- GaAlNAs in No. 156: r2SCAN-L unit cell volume 130.7 Å³, number of atoms in the cell 8